First-principles data

CsAuF6 (cesium hexafluoroaurate(V)) [R-3m, rhombohedral], +1% (0001) biaxial strain by HSE06 hybrid DFT => min. optical phonon freq. at Γ (imag. as negative) -27.08 cm-1
Nb4WCr [P4/mmm, tetragonal] by r2SCAN meta-GGA => min. optical phonon freq. at Γ (imag. as negative) 37.52 cm-1
Sc4SiGeS2 [I-4m2, tetragonal] by PET-OMat-S (machine-learned potential) => min. optical phonon freq. at Γ (imag. as negative) 114.1 cm-1
CaLaNiCu [Amm2] by r2SCAN meta-GGA => min. optical phonon freq. at Γ (imag. as negative) 79.80 cm-1
ordered Ti0.5Hf0.5C [R-3m, rhombohedral], lattice fixed to that of TiVC2 by HSE06 hybrid DFT => min. optical phonon freq. at Γ (imag. as negative) 286.7 cm-1
Ba2CdO3 [Immm, orthorhombic] by MACE-MPA-0 (machine-learned potential) => min. optical phonon freq. at Γ (imag. as negative) -114.3 cm-1
Al6P5As [P3m1, trigonal], at 1.5 gigapascals by DFT (PBEsol) => min. optical phonon freq. at Γ (imag. as negative) 54.12 cm-1, κl,avg (300 K) 43.47 W/mK, lattice contribution to the thermal conductivity normal to the c axis at 300 K 52.10 W/mK, orientation-averaged phonon thermal conductivity at 300 K for isotopically pure material 43.47 W/mK
Zr3TaMo8 [R3m] by SevenNet-0 (machine-learned potential) => min. optical phonon freq. at Γ (imag. as negative) 65.71 cm-1
K2TeBr4I2 [I4/m], on the lattice of Rb2TeBr4I2 by DFT (PBEsol) => min. optical phonon freq. at Γ (imag. as negative) 15.58 cm-1, mean electronic dielectric constant ε∞ 4.421, direction-averaged n(0) 2.103, birefringence (ne − no) 0.190
Ca2Pb (dicalcium plumbide) [Fm-3m, cubic] by PET-OMat-S (machine-learned potential) => min. optical phonon freq. at Γ (imag. as negative) 120.2 cm-1, κl,avg (300 K) 2.774 W/mK, orientation-averaged phonon thermal conductivity at 300 K for isotopically pure material 2.796 W/mK
CuAlS2 (copper aluminum sulfide) [Pm, monoclinic], at 0.5 gigapascals by HSE06+D3(BJ) => min. optical phonon freq. at Γ (imag. as negative) 115.5 cm-1
In2Ga2AlP5 [Imm2, orthorhombic] by r2SCAN meta-GGA => min. optical phonon freq. at Γ (imag. as negative) 64.39 cm-1
L12 FePt3, -1.6% (001) biaxial strain by DFT (PBEsol) (remark: not the ground state) => min. optical phonon freq. at Γ (imag. as negative) 102.6 cm-1
Mg2ZrN2 [P-3m1, trigonal], uniaxially strained by -1% along [0001] by r2SCAN meta-GGA => min. optical phonon freq. at Γ (imag. as negative) 168.8 cm-1
V3Mo5 [P4/mmm], at 16 GPa by DFT (PBEsol) => min. optical phonon freq. at Γ (imag. as negative) 76.58 cm-1
CaLiScIn [F-43m, cubic], lattice fixed to that of CaMgScIn by PET-OMAD-S (machine-learned potential) => min. optical phonon freq. at Γ (imag. as negative) 118.5 cm-1